formula	space group	method	result
BiZrO$_{4}$	P$\bar{1}$	r2SCAN meta-GGA	isochoric heat capacity (50 K) 21.6 J/(mol K); isochoric heat capacity (100 K) 52.8 J/(mol K); isochoric heat capacity (200 K) 97.2 J/(mol K); isochoric heat capacity (298 K) 119.4 J/(mol K); isochoric heat capacity (600 K) 140.4 J/(mol K); isochoric heat capacity (1000 K) 146.4 J/(mol K)
CaTaO$_{2}$N	Pmc2$_{1}$	r2SCAN meta-GGA	vibrational entropy (50 K) 6.0 J/(mol K); vibrational entropy (100 K) 25.0 J/(mol K); vibrational entropy (200 K) 67.0 J/(mol K); vibrational entropy (298 K) 102.5 J/(mol K); vibrational entropy (600 K) 178.0 J/(mol K); vibrational entropy (1000 K) 238.5 J/(mol K)
NiCo$_{4}$Pd	P2/m	PBEsol+DMFT	electronic heat capacity coefficient γ 108.42 mJ/(mol K²)
Sr2Ni5Ge4	Fmmm	r2SCAN meta-GGA	energy above hull 69 meV/atom; cohesive energy 4.27 eV/atom; states at Fermi level 0.68 per eV per atom; unenhanced Sommerfeld coefficient 17.6 mJ/(mol K²); density 6.67 g/cm³
MgVGe	P4/nmm	PBEsol+DMFT	electronic heat capacity coefficient γ 4.608 mJ/(mol K²)
Ca$_{2}$Ir$_{5}$SnSi$_{2}$	P4/mbm	r2SCAN meta-GGA	energy above hull 85 meV/atom; cohesive energy 5.92 eV/atom; states at Fermi level 0.24 per eV per atom; unenhanced Sommerfeld coefficient 5.5 mJ/(mol K²); density 12.17 g/cm³; formation energy with spin-orbit coupling -0.654 eV/atom
Sc$_{4}$Ir$_{7}$Ge$_{6}$	Im$\bar{3}$m	r²SCAN, quasi-harmonic to first order, at constant pressure, with the electrons' part, if any	heat capacity at constant pressure at 300 K by r2SCAN 410 J/(mol K)
AgZn$_{6}$Ga$_{12}$	R$\bar{3}$	r2SCAN meta-GGA	energy above hull 76 meV/atom; cohesive energy 2.34 eV/atom; states at Fermi level 0.28 per eV per atom; unenhanced Sommerfeld coefficient 12.5 mJ/(mol K²); density 6.62 g/cm³